Calculations on orthorhombic LaTaO4 (space group Pbca, No. 61) with DFT-PBEsol yield a unit cell volume of 654.1 Å³, a number of formula units Z of 8 and a volume per atom of 13.63 Å³.
Calculations on monoclinic NaScSi2O6 (space group C2/c, No. 15) with DFT-r2SCAN yield a unit cell volume (Z = 4) of 456.0 Å³.
Calculations on tetragonal ordered HgI0.5Cl0.5 (space group P-421m, No. 113) with r2SCAN+rVV10 yield a unit cell volume (8 atoms) of 260.0 Å³.
Calculations on monoclinic ordered AlP0.2As0.8 (space group Cm, No. 8) with DFT-r2SCAN yield a unit cell volume of 447.8 Å³ and a number of atoms in the cell of 20.
Calculations on triclinic C13H16Cl3NO7 (space group P-1, No. 2) with r2SCAN+rVV10 yield a unit cell volume (Z = 2) of 799.2 Å³.
Calculations on LaLuV2O8 (space group I-4m2) with PET-MAD-S 1.6+D3(BJ) (machine-learned potential) yield a unit cell volume of 331.6 Å³ and a number of atoms in the cell of 24.
Calculations on hexagonal WTiS2Te2 (space group P-6m2, No. 187) with rev-vdW-DF2 yield a unit cell volume of 129.4 Å³ and a number of atoms in the cell of 6.
With DFT-r2SCAN, we obtain for Pd2ZrSb (space group P63/mmc) a unit cell volume of 149.5 Å³, a number of atoms in the cell of 8 and a volume per atom of 18.69 Å³.
Calculations on tetragonal Mn2VO4 (space group P41, No. 76) with r2SCAN+U yield a unit cell volume (28 atoms) of 318.6 Å³ and a volume per atom of 11.38 Å³.
Calculations on rhombohedral ordered Ba3W0.5Mo1.5O9 (space group R3, No. 146) with DFT-HSE06 yield a unit cell volume (hexagonal axes) of 1248 Å³ and a number of atoms in the cell of 84.
With revPBE+D3(BJ), we obtain for LiAgGeS3 (space group P21) a unit cell volume (12 atoms) of 242.2 Å³ and a volume per atom of 20.18 Å³.
With HSE12, we obtain for Fe2Co (space group P-3m1) a unit cell volume (Z = 2) of 73.29 Å³.
With DFT-r2SCAN, we obtain for B2S3 (space group C2) a unit cell volume (Z = 8) of 921.2 Å³.
Calculations on orthorhombic MgLa2 (space group Cmcm, No. 63) with DFT-r2SCAN yield a unit cell volume (12 atoms) of 407.4 Å³.
Calculations on Cs2LiLuCl6 (space group Fm-3m) with DFT-PBEsol yield a unit cell volume of 1083 Å³, a number of atoms in the cell of 40 and a volume per atom of 27.07 Å³.
With PET-OMAD-S+D3(BJ) (machine-learned potential), we obtain for rhombohedral Sb (space group R-3m) a unit cell volume (hexagonal axes) of 168.1 Å³, a number of atoms in the cell of 6 and a volume per atom of 28.02 Å³.
With r2SCAN+rVV10, we obtain for triclinic C15H8O7S (space group P-1, No. 2) a unit cell volume of 607.6 Å³ and a number of atoms in the cell of 62.
Calculations on tetragonal MoCr2Si (space group P42/mmc, No. 131) with DFT-r2SCAN yield a unit cell volume of 104.2 Å³ and a number of formula units Z of 2.
Calculations on tetragonal Ba3TaTi2O9 (space group P4/mmm, No. 123) with DFT-PBE yield a unit cell volume of 201.5 Å³ and a number of formula units Z of 1.
Calculations on Zr4NbIn3 (space group I4/mcm) with DFT-r2SCAN yield a unit cell volume (Z = 4) of 704.6 Å³ and a volume per atom of 22.02 Å³.
With DFT-PBEsol, we obtain for tetragonal NbN (space group I41md, No. 109) a unit cell volume of 85.22 Å³ and a number of atoms in the cell of 8.
With r2SCAN+rVV10, we obtain for Ca2InBiAs (space group P21/m) a unit cell volume of 280.7 Å³ and a number of atoms in the cell of 10.
With PET-OMAD-S (machine-learned potential), we obtain for chalcopyrite CuInTe2 a unit cell volume of 475.9 Å³ and a number of formula units Z of 4.
With DFT-PBEsol, we obtain for rhombohedral Nb4Mo (space group R-3m, No. 166) a unit cell volume (hexagonal axes) of 254.8 Å³ and a number of formula units Z of 3.